ZrFeIn5 in P4/mmm by DFT-r2SCAN => nearest-neighbour Fe–In distance 2.70 angstrom, nearest-neighbour spacing d(In–In) 2.99 angstrom, nearest-neighbour Zr–In distance 3.16 angstrom
monoclinic C12H12Br2N8 in C2/c, No. 15 by DFT-HSE06 => calculated E_g 4.17 eV
Cd3(SeO3)2Cl2 in C2/m by DFT-r2SCAN => energy separation ΔE to the next valence band 0.20 eV
monoclinic SnIr2S5 in P2/m, No. 10 by r2SCAN+rVV10 shifted to the HSE06 gap => refractive index (589 nm, nearly ⊥ ab plane) 3.65, n(589 nm) at 4° from the a axis 3.70, real part of the refractive index for E ∥ b at 589 nm 3.72
orthorhombic Ca3Ni2Zn9 in Immm, No. 71 by DFT-r2SCAN => bare intraband plasma frequency ħω_p 4.41 eV, unscreened plasma energy (minimum over polarisation directions) 3.70 eV, energy of the lowest plasmon mode 12.11 eV, −ε′/ε″ (633 nm) 0.60, solar-weighted absorptance of an optically thick sample 30 %, visible transmittance T_vis at a film thickness of 10 nm 27 %
geikielite (MgTiO3), positive charge carriers (holes) by r2SCAN + SOC => absolute Seebeck coefficient S(T = 600 K) at doping level N = 1e+18 cm⁻³ 877 μV K⁻¹, absolute Seebeck coefficient S(T = 600 K) at doping level N = 1e+19 cm⁻³ 679 μV K⁻¹, absolute Seebeck coefficient S(T = 600 K) at doping level N = 1e+20 cm⁻³ 481 μV K⁻¹, absolute Seebeck coefficient S(T = 600 K) at doping level N = 1e+21 cm⁻³ 282 μV K⁻¹
tetragonal MnAuZn6 in P4/mmm, No. 123 by SevenNet-0 (machine-learned potential) (remark: doubtful: it relaxed to a cell whose proportions differ from the given one's by over 8%) => bulk modulus B 89 GPa
tetragonal LiAg2SbS4 in I-4, No. 82, [110] axis strained uniaxially by -1% by DD-r2SCANH => calculated E_g 2.31 eV
laurite (RuS2) by DFT-r2SCAN => formation energy from the elements -0.71 eV/atom [experiment: formation enthalpy -0.711 eV/atom (298 K)]
monoclinic Co3Rh in C2/m, No. 12 by DFT-r2SCAN => formation energy from the elements 0.02 eV/atom
amorphous Ge38Ga27Se35 by r2SCAN+rVV10 (remark: a learned potential made the glass) => mass density ρ_m 4.997 g/cm^3, Young's modulus 59.463 GPa, average atomic coordination 3.560, average bond distance 2.473 angstrom, E_form -0.235 eV/atom
trigonal NaAlVCl6 in P-31c, No. 163 by r2SCAN+U => E_above_hull 26 meV/atom, mass per unit volume 2.54 g/cm^3
HfNbGe in I4/mmm by DFT-r2SCAN => total DOS at the Fermi energy calculated with SOC 0.45 per eV per atom
rock-salt TlCl, biaxial ε_∥ = -1%, (110) plane by DFT-HSE06 => calculated minimum direct band gap 3.277 eV, E(ε) − E(0) 0.694 meV/atom, average in-plane normal stress (+ tensile, − compressive) -0.274 GPa [experiment: unstrained TlCl (Pm-3m): smallest direct gap 3.42 eV]
mullite-type Bi2Ga4O9, electron carriers by HSE06 + SOC => peak τ-scaled power factor σS²/τ at room temperature 4.1 ×10¹⁰ W/(m K² s), peak τ-scaled power factor σS²/τ at 600 K 12 ×10¹⁰ W/(m K² s), peak τ-scaled power factor σS²/τ at 900 K 20 ×10¹⁰ W/(m K² s)
orthorhombic LaCrS3 in Pnma, No. 62 by DFT-HSE06 => calculated E_g 1.06 eV
orthorhombic Co2Zn2GaSn in Amm2, No. 38 by DFT-PBEsol => calculated E_g 0.00 eV
monoclinic FeAl2I8 in C2/m, No. 12 by DFT-HSE06 => magnitude of the largest Fe magnetic moment within atomic spheres 3.66 μ_B
Sc3C2 in R-3m by AM05 (remark: doubtful: it includes the strain energy of another functional's geometry) => energy relative to the P-3m1 phase 8.71 meV/atom
monoclinic SrYAgSe3 in P2_1/m, No. 11, T = 300 K by r2SCAN+rVV10 => phonon frequency below which 50% of the heat is carried 32 cm-1, phonon frequency below which 90% of the heat is carried 123 cm-1
hexagonal La3TiAs5 in P6_3/mcm, No. 193 by r2SCAN + SOC (remark: The undoped crystal's own electrons and holes change the coefficient by 10 μV/K or more up to 10²¹ per cm³ at 300 K, up to 10²¹ at 600 K and up to 10²¹ at 900 K, and the second set's often at heavier doping and lower temperature too. Those values hang on the overlap, and on giving electrons and holes the same relaxation time. r2SCAN can close a real gap. HSE06 gives these bands no gap) => electrical conductivity per relaxation time σ/τ of the undoped material at room temperature 200 ×10¹⁸ per Ω m s, electrical conductivity per relaxation time σ/τ of the undoped material at 600 K 200 ×10¹⁸ per Ω m s, electrical conductivity per relaxation time σ/τ of the undoped material at 900 K 200 ×10¹⁸ per Ω m s
orthorhombic HoPtAl in Pnma, No. 62, (1 0 1)-oriented surface, outermost layer HoPt, subsurface Ho by DFT-r2SCAN => work function 3.19 eV
IrS2 in Pnma by r2SCANh => calculated minimum direct energy gap 1.34 eV [experiment: optical gap 0.9 eV (300 K, direct)]
orthorhombic LaPd7Cu5 in Imm2, No. 44 by DFT-r2SCAN => spectral width of the hyperbolic regime 0.00 eV, mean imaginary dielectric constant ε₂ due to interband transitions at wavelengths of 800 to 2500 nm 37